We ran r2SCAN on Ni3Si on top of Si(001), with segregated As and found that its interfacial energy is 0.78 J/m2. When Ag5Au5Al2 (C2/m) is calculated with r2SCAN, the density of states at the Fermi level is 0.27 per eV per atom. When KNaUF6 (P-3) is calculated with r²SCAN+U, the magnetization M is 0.0 Bohr magnetons per atom. We ran r2SCAN on Hf2Ni2Sn (P42/mnm) and found that its small-sphere absorption in water over the 400–700 nm range is 12 μm²/μm³ and its small-sphere absorption in water over the 700–1350 nm range is 3.8 μm²/μm³. We ran r²SCAN+rVV10 on ReOF3 (P42/mnm) and found that its unscreened Drude plasma energy is 3.75 eV, its smallest principal Drude plasma energy ħω_p is 0.03 eV, its position of the lowest plasmon resonance is 2.55 eV, its optical transparency window width ΔE above the plasmon is 0.70 eV and its total solar absorptance of an opaque surface is 57 %. When ZnC4O4·2H2O (C2/c) is calculated with r2SCAN, the shear modulus is 13.5 GPa, the Young's modulus (Y) is 36.1 GPa, the Poisson's ratio is 0.34, the theoretical density is 2.33 g/cm3, the bulk modulus under hydrostatic loading is 24.1 GPa and the universal elastic anisotropy index is 6.0. We ran LDA on PbBi2SnO6 (R3) (remark: doubtful: the cell is unstable against strain in DFT) and found that its G_H is 14.06 GPa, its Young's modulus (Voigt–Reuss–Hill average) is 40.14 GPa, its stiffness matrix element C11 is 159.8 GPa, its stiffness matrix element C12 is 142.2 GPa, its stiffness matrix element C13 is 72.90 GPa and its stiffness matrix element C33 is 75.44 GPa. When an isolated sheet of Ge2Bi2S5 is calculated with r2SCAN, the conduction-band effective mass is 0.17 mₑ. We ran r2SCAN on the (101) V7Sn surface (I4/mmm) (a half-occupied layer of Sn termination above V) and found that its tensile surface stress τ averaged over in-plane directions is 1.0 N/m. When Ag2Ni(BO3)2 (C2/m) is calculated with r²SCAN+U, the separation of the two highest valence bands in the VBM spin channel is 0.11 eV. We ran r²SCAN+rVV10 on the (100) ordered Hg0.25Zn0.75S surface (P-43m) and found that its surface energy σ is 0.8 J/m2. When the (100) CaAl2Se4 surface (I422) (film 7.4 angstroms in thickness) is calculated with HISS, the calculated E_g^dir is 4.267 eV. We ran HSE06 on RuSe4 (C2/m) ((001) biaxial strain, ε = +3%) and found that its calculated band gap is 0.0 eV. When MnFe4PdCo2 (Pmmm) is calculated with PBEsol, the magnetization M is 2.1 Bohr magnetons per atom. We ran r2SCAN on Ni3Ge2S2 (R-3m) and found that its worst-axis resistivity scaling figure of merit ρ_0 × λ is 20.7 ×10⁻¹⁶ Ω m². We ran r2SCAN on a random mixed crystal of (AlxY1−x)2O3 (x = 0.875) (R-3c) and found that its average Al–O bond length is 1.94 Å and its average Y–O bond length is 2.22 Å. When MgNiW2O8 (P1) (at 600 K) is calculated with r²SCAN+U, the cutoff frequency for 50% of the phonon heat transport in 100 nm grains is 68 cm-1 and the cutoff frequency for 90% of the phonon heat transport in 100 nm grains is 308 cm-1. When a ZrO2(001) (P42/nmc)/CuGaS2(110) (I-42d) junction, fit 2 is calculated with r²SCAN+rVV10, the work of interfacial separation is 1.10 J/m2, the shortest nearest-neighbour distance across the interface is 1.88 Å and the interface dipole barrier is -0.420 eV. When CoNi4Be (P4/mmm) is calculated with OFR2 (remark: the magnetic order is undecided), the magnetization M is 0.0 Bohr magnetons per atom. We ran r2SCAN on PuZn2P2 (P-3m1) and found that its DOS(E_F) (with SOC) is 0.15 per eV per atom. We ran r2SCAN on hafnium pyrophosphate (P21) and found that its bulk modulus B_0 is 67 GPa. When a Se_Cd center in ordered CdTe0.875Se0.125 (F-43m) (at (0.13, 0.13, 0.13) on a 16e lattice site) is calculated with r²SCAN+rVV10 with HSE06 band edges (remark: further charges may be stable), the number of singly occupied orbitals in the +2 charge state is 0.00, the number of singly occupied orbitals in the +1 charge state is 1 and the number of singly occupied orbitals in the 0 charge state is 0.00. We ran r²SCAN+rVV10 on Cs4H2BrF (Imma) and found that its avg. Bader vol. (Cs) is 40.5 Å3, its avg. Bader vol. (H) is 21.9 Å3, its avg. Bader vol. (Br) is 43.3 Å3 and its avg. Bader vol. (F) is 21.0 Å3. When Al2GaAs3 (R3) is calculated with HSE06, the calculated band gap is 1.9 eV. When CsBeAsO4 (Pna21) is calculated with r2SCAN, the position of the strongest infrared absorption band is 848 cm-1, the IR intensity of the most intense mode is 701 km/mol, the total intensity of the IR-active modes is 4574 km/mol and the highest polar LO phonon frequency is 1030 cm-1. When a neutral V_Ru center in NbRuB (Pmma) (ruthenium-rich environment, lattice site 2f at (x, y, z) = (0.25, 0.5, 0.8)) is calculated with r2SCAN, the formation energy E_f is 1.6 eV. We ran r²SCAN with HSE06's shift on 44.4In2O3-38.7SnO2-16.9Ga2O3 glass (mol%) (remark: a learned potential made the glass) and found that its index of refraction at 633 nm is 2.066. When LaYPt2 (Amm2) ((001) biaxial strain, ε = +1.6%) is calculated with PBEsol, the frequency of the lowest Γ-point optical mode (negative values denote imaginary frequencies) is 64.20 cm-1. We ran HSE06 on Sr3Ga3Ge2SbO14 (P321) ((0001) biaxial strain, ε = +1.5%) and found that its calculated band gap is 4.9 eV. We ran r²SCAN+rVV10 on BaRhAgSb2 (P4/nmm) and found that its spectral reflectance R(λ) at 450 nm is 32 %, its spectral reflectance R(λ) at 550 nm is 30 %, its spectral reflectance R(λ) at 633 nm is 42 % and its spectral reflectance R(λ) at 650 nm is 43 %. When a neutral Cr_Sn center in CrPd6Sn (P4/mmm) (32 atoms per supercell) is calculated with BEEF-vdW, the mean density of states in a window of roughly ±0.4 eV centred on E_F is 1.053 states/eV per atom, the electron spin polarization in an energy window around E_F is 44.79 %, the net μ_spin per cell is 15.82 μ_B and the highest spin magnetic moment among all atomic sites is 3.323 μ_B. We ran r2SCAN on Zr2N2Se (P63/mmc) (temp. 300 K) and found that its cubic-to-harmonic force ratio in percent at classical thermal displacements is 13, its four-phonon share of heat-carrying phonon scattering in per cent is 5 and its percentage of κ_lat carried by phonon coherences is 1.